Calculated properties

Compound  Symmetry  Case  Functional  Result
Ca2Ni0.75Co0.25WO6  P21/c  random alloy  r2SCAN+U  mean sizes of spin moments in atomic spheres (Ni) 1.71 μB; mean sizes of spin moments in atomic spheres (Co) 2.61 μB
Gd2Sn0.5Ru1.5O7  Fd-3m, #227  random substitutional alloy  DFT-r2SCAN  mean sizes of spin moments in atomic spheres (Gd) 6.83 μB; mean sizes of spin moments in atomic spheres (Ru) 1.18 μB
Sr2V0.25Sn0.75O4  I4/mmm, #139  random substitutional alloy  r2SCAN+U  mean sizes of spin moments in atomic spheres (V) 0.79 μB
Ni2Si0.75Ge0.25O4  Fd-3m  random alloy  r2SCAN+U  mean sizes of spin moments in atomic spheres (Ni) 1.70 μB; mean sizes of spin moments in atomic spheres (O) 0.07 μB